Simulation summary

* Cs4Cu3F10 (space group C2, no. 5): HSE06 computed band gap Eg 4.45 eV
* Ba3SrNb2O9 (space group P-3m1, no. 164): LDA computed band gap Eg 3.02 eV
* Ga8BiAs7 (space group F-43m): HSE06 computed band gap Eg 0.53 eV
* Cu2Al6O5(BO3)4 (space group Cm): HSE06 computed band gap Eg 4.13 eV
* tetragonal triuranium silicide, under biaxial strain of +2.4% in the (100) plane, other dimensions fixed: PBEsol computed band gap Eg 0.00 eV [measured: unstrained U3Si (I4/mcm): band gap 0 eV (metallic, no gap)]
* CuNOF4 (space group P-1, no. 2): HSE06 computed band gap Eg 3.47 eV
* Y5SeS4 (space group I4/m, no. 87): r2SCAN computed band gap Eg 0.00 eV
* MoN2 (molybdenum dinitride) (space group P-6m2, no. 187), under biaxial strain of -3% in the (0001) plane, other dimensions fixed: r2SCAN computed band gap Eg 1.04 eV
* Cs3NbO8 (space group I-42m, no. 121): PBEsol computed band gap Eg 2.87 eV
* Ca4FeNi2C5 (space group C2/m, no. 12): r2SCAN+rVV10 computed band gap Eg 0.13 eV
* L12 scandium trialuminide (space group Pm-3m, no. 221): r2SCAN computed band gap Eg 0.00 eV
* ZrAuAg2 (space group Pmm2, no. 25): HSE06 computed band gap Eg 0.00 eV